Computed values

KBeP₃O₉ [P2₁2₁2₁]; HSE06; calculated band-gap energy: 7.58 eV
LaMgGeBr [R-3m]; HSE06; calculated band-gap energy: 1.28 eV
InAlCl4 [P21/c]; HSE06; calculated band-gap energy: 5.02 eV
Rb₄AuHCl₂ [P2/m]; HSE06; calculated band-gap energy: 3.49 eV
Fe2GaC [P-6m2], -2% biaxial strain in the (10-10) plane; HSE06; calculated band-gap energy: 0.00 eV
Li₅ZnN₄ [P4/m]; r2SCAN; calculated band-gap energy: 0.00 eV
Zn₂Ga₂Sn₂Bi₅Sb [C2]; PBEsol; calculated band-gap energy: 0.00 eV
Ta₂NiO₄Se₂ [C2/c]; r²SCAN+rVV10; calculated band-gap energy: 0.41 eV
CaPbO3 [Pnma]; QSGW; calculated band-gap energy: 2.74 eV
SrOs2O8 [C2/m]; HSE06; calculated band-gap energy: 1.17 eV
LiCa3AlAs2S2 [R3m]; G0W0 with spin-orbit coupling; calculated band-gap energy: 1.64 eV
LiGaH3 [P21/c]; HSE06; calculated band-gap energy: 3.96 eV
K₂PbIn₂O₆ [C2/m]; HSE06; calculated band-gap energy: 3.12 eV
ordered Al₀.₆₂₅Ga₀.₃₇₅N [C222], +1.5% [100] uniaxial strain; r2SCAN; calculated band-gap energy: 2.93 eV
AgSnBi2Te4 [P2/m], at 4 GPa; r²SCAN-L; calculated band-gap energy: 0.00 eV
CoPdCu2In [P3m1], on the lattice of CoPdAu2In; PBEsol; calculated band-gap energy: 0.00 eV